Simulation summary

crystal; symmetry; case; functional; calculated gap between filled and empty levels [eV]
SnSi8C; P1; P substituting for Si (site 1 of 8), 1 in 32; hybrid DFT (HSE06); 0.000